Crystal & Space group & Theory & Remark & Result \\
\hline
La1 Np2 Te6 Tl3 & C2/m, monoclinic & r2SCAN+rVV10 & - & energy above hull 0.0 meV/atom; cohesive energy 4.13 eV/atom; density 7.60 g/cm³ \\
amorphous Si0.61Al0.27B0.12O1.805 & - & r2SCAN+rVV10 & a learned potential made the glass & electronic dielectric constant 2.26; static dielectric constant 4.54 \\
antifluorite potassium oxide & - & r2SCAN meta-GGA & - & highest phonon frequency 354 cm-1; highest longitudinal phonon frequency at gamma 354 cm-1; mean phonon frequency 165 cm-1; Debye temperature of the mean phonon frequency 317 K; widest phonon gap 0 cm-1; zero point energy 30.8 meV/atom \\
Ni3 Sn4 U3 & I-43d, cubic & r2SCAN meta-GGA & - & electrons per atom (filled shells, U 6d) 3.0; band centre from the Fermi level (filled shells, U 6d) -2.59 eV; electrons per atom (filled shells, U 5f) 2.9; band centre from the Fermi level (filled shells, U 5f) -0.72 eV; electrons per atom (filled shells, Ni 3d) 8.8; band centre from the Fermi level (filled shells, Ni 3d) -2.02 eV \\